K2Co(H2P2O7)2·2H2O (P-1) was studied in r2SCAN+U, where its magnitude of the Co quadrupole coupling constant equals 97.2 MHz and its highest nuclear quadrupole resonance frequency of cobalt equals 20.1 MHz.
GaSiAsS (P3m1) was studied in r2SCAN+rVV10, where its root mean square atomic displacement (S, ∥ c, 298 K) equals 0.123 angstrom and its rms thermal displacement of S atoms normal to the c axis at 298 K equals 0.092 angstrom.